Computed values

Calculations on the dimolybdenum nitride (100) surface (Fd$\bar{3}$m, No. 227) with r²SCAN yield an E$_{vac}$ − E$_F$ of 3.89 eV. Measurements on Mo2N (phase not stated) find a work function of 5.33 eV. With r²SCAN, we obtain for chalcopyrite ZnGeSb$_2$ a formation energy of -0.06 eV per atom. Calculations on the Au-Ag-Pd-Sn compound Au$_2$AgPd$_2$Sn (P$\bar{4}$m2, No. 115) with HSE yield an electronic DOS in a window of about ±0.2 eV centered on the Fermi energy of 0.310 states/eV per atom. Calculations on NiRb$_2$Br$_2$Cl$_2$ (Cmmm, No. 65) with r2SCAN+U+rVV10 yield a mean Rb Bader volume of 27.4 Å³, a mean Ni Bader volume of 16.6 Å³, a mean Br Bader volume of 40.3 Å³ and a mean Cl Bader volume of 33.0 Å³. With r²SCAN, we obtain for a neutral Pd vacancy in Fe3PtPd2 (Pmmm) (36-atom cell, from the pure elements) a formation energy E$_f$ of 2.10 eV. With r²SCAN, we obtain for the Co-Ag compound CoAg$_7$ (I4/mmm, No. 139) a volume per atom of 16.7 A^3/atom. Calculations on Ru(0001) on BaO(001) (rock salt structure) with r2SCAN+rVV10 yield an interfacial spacing d of 2.29 angstrom. With HSE06+D3(BJ), we obtain for 2H-tantalum disulphide (P6$_3$/mmc, No. 194) (+3% biaxial strain in the (0001) plane, other dimensions held) a lowest zone-center optical phonon frequency (negative if imaginary) of 32.43 cm^-1. Calculations on ordered Si$_{0.5}$Ge$_{0.375}$Sn$_{0.125}$ (Cm, No. 8) with MACE-MPA-0 (machine-learned potential) (remark: without LO-TO splitting) yield an ω$_{max}$(Γ) of 416 cm^-1. Calculations on SrLu2S4 (Fd-3m) with MACE-MPA-0 (machine-learned potential) yield a lowest zone-center optical phonon frequency (negative if imaginary) of 45.33 cm^-1. With r²SCAN, we obtain for LaIn2S4 (Cmcm) a wavelength at the reflectance minimum of 610 nm and a R at the reflectance dip of 16 %. Calculations on the La-Ni-Cu compound La$_3$Ni$_2$Cu$_4$ (C2/m, No. 12) with r²SCAN yield a formation energy of -0.21 eV per atom. With r2SCAN+U+rVV10, we obtain for CrNp$_2$Cl$_8$ (chromium neptunium chloride) (C2/m, No. 12) a total magnetic moment per atom of 0.36 μ_B/atom. With r2SCAN+U, we obtain for Li2TiO3 (Cmc21) a total magnetic moment per atom of 0.00 μ_B/atom. Calculations on Cu$_2$SiSe$_3$(010)/GaSb(110) with r2SCAN+rVV10 with HSE06 band edges yield a valence band step from GaSb to Cu$_2$SiSe$_3$ of -0.519 eV and a conduction band step from GaSb to Cu$_2$SiSe$_3$ of 0.280 eV. With r2SCAN+rVV10, we obtain for VS$_2$O$_8$Cl (C2/m, No. 12) an electron m* (∥ b) of 1.6 m_e and an electron effective mass m$_e$* along the a direction of 2.5 m_e.